Simulation summary

Eu3Ga2F8 (I4/mmm) was studied in r2SCAN+rVV10 (remark: the magnetic order is undecided), where its total magnetization equals 20.00 μB per formula unit.
Within r2SCAN, SrSc2SiO6 (P4/nmm) is found to have a total spin moment of 0.00 μB/formula unit.
Within r2SCAN, Fe2Co2N (P4/mmm) is found to have a net moment per formula unit of 8.84 μB.
Within r2SCAN, Y3Mg2NbN6 (C2/m) is found to have a net magnetic moment of 0.00 μB per formula unit.
Within r2SCAN, MnB13C (Ima2) is found to have a net magnetic moment of 0.00 μB per formula unit.
Within r2SCAN, chalcopyrite ZnGeSb2 (I-42d) is found to have a magnetic moment of 0.00 μB/formula unit.
Within r2SCAN+rVV10, Sc2ZrN2 (P-3m1) is found to have a magnetic moment of 0.00 μB/formula unit.
Within vdW-DF-cx, Na5Ca2LaN2 (R-3m) is found to have a magnetic moment of 0.00 μB per formula unit.
Sc4InSbO (Cmcm) was studied in r2SCAN, where its net moment per formula unit equals 1.58 μB.
Within r2SCAN+rVV10, Ba3TaAs3O (Pnma) is found to have a net magnetic moment of 0.00 μB/formula unit.
Within r2SCAN, tetragonal YOF (P4/nmm) is found to have a total spin moment of 0.00 μB per formula unit.
MnFeO2 (C2/m) was studied in r2SCAN+U+rVV10, where its total magnetic moment equals 0.00 μB per formula unit.
CsMnSb (P4/nmm) was studied in PBE+U, where its total spin moment per formula unit equals 0.00 μB.
CoRu2S6 (Pnnm) was studied in r2SCAN+rVV10, where its net moment equals 1.00 μB/formula unit.
Within LDA, MnBr2Cl (Ama2) (remark: another spin order may be lower) is found to have a net moment of 3.31 μB/formula unit.
Within r2SCAN, BaTi12Tc10Bi2 (P4/mmm) is found to have a net magnetic moment of 0.00 μB per formula unit.
Na3MnCPO7 (P21/m) was studied in LDA (remark: other calculations of this phase find no net moment), where its net magnetic moment equals 5.00 μB/formula unit.
Within r2SCAN+rVV10, monazite-type EuPO4 is found to have a total magnetic moment per formula unit of 6.0 μB.
Within PBEsol, TiSn3Sb5 (Pm) is found to have a net magnetic moment of 0.00 μB/formula unit.
Sc2Se3 (Fddd) was studied in r2SCAN, where its total magnetic moment per formula unit equals 0.00 μB.
CeBr2Cl2 (P2/c) was studied in r2SCAN+rVV10, where its total spin moment equals 0.00 μB/formula unit.
C14H17Cl3CuN2O2 (P-1) was studied in r2SCAN+rVV10, where its total spin moment equals 0.00 μB per formula unit.
KInSe2 (Fdd2) was studied in HSE06, where its total spin moment per formula unit equals 0.00 μB.
Within r2SCAN, Co5BiO8 (R-3m) (remark: another spin order may be lower) is found to have a magnetic moment per formula unit of 2.02 μB.
Within r2SCAN, ZnNi2O4 (I41/a) is found to have a magnetic moment per formula unit of 2.00 μB.
LiCaCrF6 (P-31c) was studied in r2SCAN (remark: the magnetic order is undecided), where its magnetic moment equals 3.00 μB per formula unit.
Zr3TiSn4O12 (Pm) was studied in r2SCANh, where its total magnetic moment equals 0.00 μB per formula unit.
AlVMo2O6 (R-3) was studied in r2SCAN+U (remark: the magnetic order is undecided), where its total magnetization equals 2.0 μB per formula unit.
Within r2SCAN, Sr23O22(O2)2 (P4/mmm) (remark: the magnetic order is undecided) is found to have a magnetic moment of 2.00 μB per formula unit.
Ra7Th(BO3)6 (R-3) was studied in r2SCAN, where its magnetic moment equals 0.00 μB per formula unit.
Within r2SCAN, Na2Ga2Te3 (C2/m) is found to have a total magnetic moment of 0.00 μB per formula unit.
Within r2SCAN, Al2CrS4 (I222) is found to have a magnetic moment per formula unit of 4.00 μB.